First-principles data

When triclinic ErCo2B2 (space group P-1) is calculated with PBE, the cell volume V is 115.9 Å³ and the number of formula units Z is 2.
We ran r2SCAN on WC-type VC and found that its cell volume V (Z = 1) is 18.58 Å³.
We ran r2SCAN on tetragonal NbCu (space group P4/mmm) and found that its cell volume V is 29.55 Å³ and its number of formula units Z is 1.
We ran PBEsol on Rh2Si (space group Pnma) and found that its cell volume V is 155.4 Å³ and its number of formula units Z is 4.
When monoclinic CaLaZnTaO6 (space group Cm) is calculated with r2SCAN, the cell volume V (Z = 2) is 249.2 Å³.
When PbAg2S2 (space group P-3m1) is calculated with WC, the cell volume V (5 atoms) is 108.6 Å³.
When hexagonal La2Cu6P3 (space group P-62m) is calculated with PBEsol, the cell volume V (Z = 1) is 174.6 Å³ and the volume per atom is 15.88 Å³.
We ran PET-OMat-S (machine-learned potential) on tetragonal GeBiSbTe4 (space group I-4m2) and found that its cell volume V (14 atoms) is 464.4 Å³.